Calculated properties

Fe4Co5 (I4/mmm) / r2SCAN+rVV10 / cell volume 202.3 Å³ / number of atoms in the cell 18
yttrium sulfofluoride (P63/mmc) / r2SCAN+D4 / cell volume (12 atoms) 235.6 Å³
LiLuCr2O6 (Pmn21) / PBE+U / cell volume (20 atoms) 202.4 Å³
fluorite-type strontium dichloride / PET-OMAD-S (machine-learned potential) / cell volume (Z = 4) 329.6 Å³
Sn4TeS3 (Pm-3m) / DFT (r2SCAN) / cell volume (8 atoms) 213.0 Å³
CdInAsS (R3m) / hybrid DFT (HSE06) / cell volume (hexagonal axes, Z = 3) 325.1 Å³
layered LiRhO2 (R-3m) / DFT (PBE) / cell volume (hexagonal axes, 12 atoms) 117.2 Å³
NiAs-type CoSb (P63/mmc) / DFT (PBEsol) / cell volume 64.81 Å³ / number of atoms in the cell 4 / volume per atom 16.20 Å³
V5RhZn2 (P-4m2) / MACE-MPA-0 (machine-learned potential) / cell volume 107.7 Å³ / number of atoms in the cell 8
Co2MnGe (Fm-3m) / DFT (r2SCAN) / cell volume (16 atoms) 183.7 Å³
Ca3YBN4 (C2/m) / DFT (r2SCAN) / cell volume 527.4 Å³ / number of atoms in the cell 36
scandium(III) fluoride (P6/mmm) / PBE0 / cell volume (Z = 3) 214.8 Å³